Computed values

## BaTiSe3 (Cmc21)
DFT-r2SCAN results
net magnetisation per formula unit: 0.00 μ_B